Computed values

PdPrSb (P6₃mc, No. 186)
functional: r2SCAN
formation energy: -1.20 eV per atom